We ran r2SCAN meta-GGA on IrGe2 [C2/m] and found that its Re ε_r at 633 nm wavelength is 14 and its ε_2 at 633 nm is 16.

When amorphous Hf81Ba19 oxide is calculated with r2SCAN with HSE06's shift (remark: a learned potential made the glass), the calculated Tauc gap is 5.535 eV and the refractive index n at λ = 633 nm is 2.010.

We ran r2SCAN meta-GGA on CaLaAgSi3 [Fmmm, No. 69] and found that its bare intraband plasma frequency ħω_p is 2.70 eV, its lowest principal unscreened plasma frequency is 2.10 eV, its lowest plasmon frequency is 13.50 eV, its α_s (opaque sample) is 55 %, its daylight transmission at 10 nm thickness is 26 % and its hyperbolic bandwidth is 0.00 eV.

We ran r2SCAN with HSE06 band edges on AlGaAs2(001) contacted by NbCr2 (remark: this method failed its lab check) and found that its electron Schottky barrier is 0.84 eV and its hole Schottky barrier is 0.90 eV.

When Ba2CaIn2P4 [C2/m] (at 600 K) is calculated with r2SCAN+rVV10, the Λ_median of heat-carrying phonons is 13 nm, the median v_g (heat carriers) is 2.1 km/s and the τ_median of heat-conducting phonons is 5.7 ps.

When Al3BAs4 [Amm2, No. 38] (constrained to the Al3BP4 lattice) is calculated with LDA+SOC, the calculated E_g is 0.46 eV.

We ran r2SCAN+rVV10 shifted to the HSE06 gap on Cs2CuP [Cmcm, No. 63] and found that its long-wavelength limit of the optical refractive index n_∞ is 2.52, its electronic dielectric constant is 6.33, its n at 589 nm is 3.09, its birefringence in the long-wavelength limit is 0.276, its birefringence at a wavelength of 589 nm is 0.839 and its photon energy at which the direct absorption coefficient reaches 1 μm⁻¹ is 1.84 eV.

When Ir5Ru3 [P4/mmm, No. 123] is calculated with RPA@r2SCAN, the formation energy is -0.04 eV/atom.

When CaGaAl [P-6m2, No. 187] is calculated with r2SCAN meta-GGA, the minimum Ga–Al interatomic distance is 2.54 angstrom and the minimum Ca–Ga interatomic distance is 3.26 angstrom.

When Hg3ZnS3Te [R3m] is calculated with r2SCAN meta-GGA, the volume is 26.4 Å³/atom.

We ran HSE06 hybrid DFT on CaNiF6 [R-3] and found that its formation energy is -2.52 eV/atom.

We ran derived from Berry phases for the Born charges (r2SCAN) on FeZrSbO6 [P312, No. 149] and found that its maximum principal value of the zirconium Born effective charge tensor is 6.83 e.

We ran r2SCAN + SOC on NaCu2NbS4 [Ama2, No. 40] and found that its undoped Seebeck coefficient α at 900 K (scattering rate ∝ DOS) is -164 μV K⁻¹.

When LiCdBiF6 [P3] is calculated with SevenNet-0 (machine-learned potential), the single-crystal elastic constant C44 is 34.00 GPa, the Hill-averaged Poisson ratio is 0.324, the polycrystalline P-wave velocity is 3.878 km/s, the polycrystalline shear wave velocity is 1.977 km/s and the Debye temperature from elastic constants is 284.4 K.

We ran r2SCAN meta-GGA on La2YSbO7 [Imma, No. 74] and found that its electric field gradient V_zz at Y is 10.9 ×10²¹ V/m², its η_Q(Y) is 0.45, its electric field gradient V_zz at Sb is 10.9 ×10²¹ V/m², its η_Q(Sb) is 0.33, its size of the Sb NMR quadrupolar coupling C_Q is 143 MHz and its highest Sb NQR frequency is 42.1 MHz.

When K6MnTe4 [P6_3mc, No. 186] is calculated with r2SCAN+rVV10 and HSE06, the static dielectric constant is 6.7.

We ran r2SCAN+D3(BJ) on ReMoS3Te [P3m1, No. 156] and found that its softest optical mode frequency at q = 0 (negative if unstable) is 25.77 cm⁻¹.

When a substitutional F impurity at the O site in AlSiO3 [P-31m, No. 162] is calculated with r2SCAN with HSE06 band edges, the ε(0/+) − E_v is 4.26 eV, the E_c − ε(0/+) is 2.55 eV, the ε(-/0) − E_v is 4.97 eV and the E_c − ε(-/0) is 1.84 eV.

We ran r2SCAN meta-GGA on Sr2Fe(CN)2 [Ibam, No. 72] and found that its formation energy is -0.61 eV/atom.

We ran r2SCAN + SOC on conduction-band electrons in CaCl2-type CaBr2 and found that its maximum power factor divided by relaxation time at 300 K is 11 ×10¹⁰ W/(m K² s), its maximum power factor divided by relaxation time at 600 K is 33 ×10¹⁰ W/(m K² s) and its maximum power factor divided by relaxation time at 900 K is 54 ×10¹⁰ W/(m K² s).

We ran r2SCAN meta-GGA on EuCuSF [P4/nmm, No. 129] and found that its m(Eu) is 6.72 Bohr magnetons.

When KLiSn2Te3 [P6_3mc, No. 186] is calculated with r2SCANh, the volume is 32.4 Å³/atom.

When CaNi2TeO6 [R3, No. 146] is calculated with r2SCAN+U, the net spin moment is 0.00 μB per atom.

We ran r2SCAN meta-GGA on the Sn–vacancy complex (Sn_In–V_In) in CuAu-I ordered In0.5Ga0.5As (long-range-ordered alloy) (remark: Sn_In–v_In can rearrange into a lower defect) and found that its ε(2-/-) − E_v is 0.32 eV.